Task: estimate the r2SCAN+rVV10 with HSE06 band edges result for a H interstitial in LiNbCl₆ (R-3) (remark: further charges may be stable; The perfect crystal gains by a distortion that a defect or a carrier set off in another calculation, so it is probably unstable at 0 K, and these numbers are for the undistorted form).
Answer: ZPL position for hole capture by a center of charge 0 2.39 eV, relaxation energy E_rel (hole capture, initial charge 0) 0.60 eV, average phonon energy ⟨ħω⟩ for hole trapping at a defect of charge 0 51 meV, Huang–Rhys factor S (lower bound, hole capture, q = 0) 11.9, classical nonradiative hole-trapping barrier (defect charge 0 before capture) 1.33 eV and emission peak energy for radiative hole capture in charge state 0 1.79 eV